Computed values

orthorhombic BaFeF4 (Cmc2_1, no. 36) / r2SCAN+U / unit-cell volume: 366.0 Å³ / number of atoms in the cell: 24
tetragonal magnesium sulphide (MgS) (P4_2/mnm, no. 136) / PET-OMAD-S (machine-learned potential) / unit-cell volume (Z = 4): 187.9 Å³
FeNi (R-3m) / MEAM (force field) / unit-cell volume (hexagonal axes): 68.78 Å³ / number of atoms in the cell: 6
orthorhombic VSn2 (Fddd, no. 70) / GGA-PBEsol / unit-cell volume: 944.3 Å³ / number of atoms in the cell: 48 / volume per atom: 19.67 Å³
monoclinic SbTe2 (C2/m, no. 12) / r²SCAN / unit-cell volume: 399.6 Å³ / number of formula units Z: 4 / volume per atom: 33.30 Å³
MgHg7SSe7 (P3m1) / PET-OMAD-S (machine-learned potential) / unit-cell volume: 448.6 Å³ / number of formula units Z: 1
γ-titanium monoaluminide / GGA-PBE / unit-cell volume: 32.46 Å³ / number of atoms in the cell: 2
tetragonal K2AlTlTe4 (I-42m, no. 121) / WC / unit-cell volume (Z = 2): 520.1 Å³